First-principles data

1. Cr2CoNi5 in I4/mmm: MEAM (force field) unit cell volume (16 atoms) 177.9 Å³, volume per atom 11.12 Å³
2. rhombohedral BiSb3Se3Te3 in R3m, No. 160: PET-OMat-S+D3(BJ) (machine-learned potential) unit cell volume (hexagonal axes) 884.5 Å³, number of formula units Z 3
3. Ge3Sn in P-3m1: GFN1-xTB (tight binding) unit cell volume (8 atoms) 210.6 Å³
4. trigonal F6PtTl2 in P-3m1, No. 164: r²SCAN unit cell volume 146.6 Å³, number of atoms in the cell 9
5. orthorhombic F8TaTl in Amm2, No. 38: PET-MAD-S 1.6 (machine-learned potential) unit cell volume (20 atoms) 269.6 Å³
6. tetragonal Cd2HgSeTe2 in I-4m2, No. 119: PET-OMAD-S (machine-learned potential) unit cell volume 386.9 Å³, number of atoms in the cell 12
7. tetragonal Ge3V5 in I4/mcm, No. 140: BEEF-vdW unit cell volume 445.1 Å³, number of formula units Z 4, volume per atom 13.91 Å³
8. rhombohedral Bi2K2Rb2Zn in R-3m, No. 166: optB88-vdW unit cell volume (hexagonal axes, Z = 3) 957.7 Å³, volume per atom 45.60 Å³
9. monoclinic CuHg2InSe4 in Cm, No. 8: r²SCAN unit cell volume 432.1 Å³, number of formula units Z 2
10. trigonal Ca2CuNi3SiSn in P3m1, No. 156: HSE06 unit cell volume 149.7 Å³, number of atoms in the cell 8
11. trigonal BIn2P3 in P3m1, No. 156: PBEsol unit cell volume 123.6 Å³, number of atoms in the cell 6
12. B6Sb5As in Cm: PBEsol unit cell volume 411.8 Å³, number of atoms in the cell 24
13. CsCr5Se8 in C2/m: r²SCAN unit cell volume (Z = 2) 634.5 Å³
14. tetragonal Mn2VZn in P4/mmm, No. 123: r²SCAN unit cell volume 54.96 Å³, number of atoms in the cell 4
15. C15 Cr2Nb in Fd-3m, No. 227: r²SCAN unit cell volume (Z = 8) 328.2 Å³
16. cubic MnTe (manganese telluride) in Fm-3m, No. 225: PBE (remark: not the ground state) unit cell volume 186.5 Å³, number of formula units Z 4